Simulation summary

r2SCAN run on Ti2CuZn (space group P4/mmm) finished: reflectivity at 450 nm = 49 %, reflectivity at 550 nm = 50 %, reflectivity at 633 nm = 54 %, reflectivity at 650 nm = 55 %
r²SCAN+rVV10 run on orthorhombic Ba3Bi2O (space group Cmcm, orthorhombic) finished: reflectivity at 450 nm = 29 %, reflectivity at 550 nm = 25 %, reflectivity at 633 nm = 30 %, reflectivity at 650 nm = 31 %
r2SCAN run on monoclinic Mg5Pt3 (space group C2/m, monoclinic) finished: reflectivity at 450 nm = 54 %, reflectivity at 550 nm = 56 %, reflectivity at 633 nm = 66 %, reflectivity at 650 nm = 68 %
r2SCAN run on ThPtIn (space group P-62m) finished: reflectivity at 450 nm = 51 %, reflectivity at 550 nm = 55 %, reflectivity at 633 nm = 55 %, reflectivity at 650 nm = 55 %
r2SCAN run on orthorhombic AuSn2 (space group Pnnm, orthorhombic) finished: reflectivity at 450 nm = 71 %, reflectivity at 550 nm = 70 %, reflectivity at 633 nm = 69 %, reflectivity at 650 nm = 70 %
r2SCAN run on orthorhombic Pd8Cu2S (space group Immm, orthorhombic) finished: reflectivity at 450 nm = 55 %, reflectivity at 550 nm = 56 %, reflectivity at 633 nm = 59 %, reflectivity at 650 nm = 60 %
r2SCAN run on trigonal Ba2MgIn6 (space group P-3m1, trigonal) finished: reflectivity at 450 nm = 60 %, reflectivity at 550 nm = 64 %, reflectivity at 633 nm = 64 %, reflectivity at 650 nm = 64 %
r2SCAN run on Sc2MgPd4Ga (space group R-3m) finished: reflectivity at 450 nm = 33 %, reflectivity at 550 nm = 39 %, reflectivity at 633 nm = 47 %, reflectivity at 650 nm = 53 %